WZrC2 (P-6) was studied in DFT-PBEsol, where its energy of formation equals -0.04 eV/atom.

Within DFT-r2SCAN, Sm-type lithium is found to have an energy of formation of 0.00 eV/atom.

Within DFT-r2SCAN, CuCo4FeSe8 (F-43m) is found to have a field gradient Vzz (Cu) of -0.039 ×10²¹ V/m², a field gradient's asymmetry (Cu) of 0.00, a quadrupole coupling size (Cu) of 0.208 MHz, a highest NQR line (Cu) of 0.104 MHz, a field gradient Vzz (Co) of -2.23 ×10²¹ V/m² and a field gradient's asymmetry (Co) of 0.00.

Within DFT-r2SCAN, Ca5CdPb3 (P6_3/mcm) is found to have a colour CIELAB (L*) of 78, a colour CIELAB (a*) of -5, a colour CIELAB (b*) of -3 and a colour CIELAB (C*) of 6.

Within DFT (LDA), PbHgSe (Cmme) is found to have a bulk modulus of 46 GPa.

Li3Sr2C6O6N6F (P6_3/m) was studied in DFT-r2SCAN, where its highest polar longitudinal frequency equals 1593 cm-1.

Within DFT-r2SCAN, Li2B3C2N (Cmcm) is found to have a calculated band gap of 1.53 eV.

Hf substituting for Sc (8-fold site) in Sc4PtZn2Ga (R-3m) (1 in 16) was studied in PET-OMat-S (machine-learned potential), where its substitution energy equals 0.57 eV.

Within DFT-HSE06, VMoN (P31m) (on the lattice of TiMoN) is found to have a calculated band gap of 0.00 eV.

amorphous As29Ge15S46Te10 was studied in r2SCAN+rVV10 (remark: a learned potential made the glass), where its electronic dielectric constant equals 7.35 and its static dielectric constant equals 10.3.

Within r2SCAN + spin-orbit coupling, p-type transport in ordered Mg0.5Cd0.5Te0.25Se0.75 (C2) is found to have a Seebeck coefficient at 900 K (doping 1e+18 per cm³) of 718 μV/K, a Seebeck coefficient at 900 K (doping 1e+19 per cm³) of 520 μV/K, a Seebeck coefficient at 900 K (doping 1e+20 per cm³) of 325 μV/K and a Seebeck coefficient at 900 K (doping 1e+21 per cm³) of 149 μV/K.

In the lab, SrSO4 (Pnma) shows a bulk modulus of 82 GPa. celestite (strontium sulfate) was studied in SCAN, where its bulk modulus equals 74 GPa.

AgGa7 (Fm-3m) was studied in DFT-r2SCAN, where its states at the Fermi level per eV per atom of its element (Ag 4d) equals 0.057, its states at the Fermi level per eV per atom of its element (Ga 4s) equals 0.099 and its states at the Fermi level per eV per atom of its element (Ga 4p) equals 0.20.

Within r2SCAN with HSE06 band edges, interstitial Zn in alpha-Si3N4 (P31c) (in the growth that favours it most) (remark: further charges may be stable) is found to have a formation energy with Fermi level at valence band top (charge +2) of -2.27 eV, a formation energy with Fermi level at valence band top (charge +1) of 0.45 eV, a formation energy with Fermi level at valence band top (charge 0) of 3.92 eV, a formation energy with Fermi level at valence band top (charge -1) of 9.51 eV, a formation energy with Fermi level at valence band top (charge -2) of 14.95 eV and a formation energy with Fermi level at valence band top (charge -3) of 21.31 eV.

Within r2SCAN+rVV10, ordered W0.25Mo0.75Se0.5S1.5 (P-6m2) is found to have a mean on site force constant (W) of 429 N/m, a mean on site force constant (Mo) of 401 N/m, a mean on site force constant (Se) of 204 N/m and a mean on site force constant (S) of 210 N/m.

Within r2SCAN+rVV10 with HSE06 band edges, interstitial phosphorus in Sr3AlP3 (Cmce) (in the growth that favours it most) is found to have a formation energy with Fermi level in mid gap of 2.02 eV.